| Compound | Space group | Functional | Wire-grid extinction ratio (ER) at λ = 193 nm [dB] | WGP transmission T (λ = 193 nm) [%] |
|---|---|---|---|---|
| tetragonal SrZn2Ga2N4 | P4/m | Meep, on r2SCAN with the gap of HSE06 | 37.0 | 22 |